DFT results

Q: What does r²SCAN+rVV10 give for AuCuBa2N [P4/mmm]?
A: The DOS(E_F) is 0.59 per eV per atom.

Q: What does r²SCAN give for CuGa2Al [P21/m]?
A: The DOS(E_F) is 0.27 per eV per atom.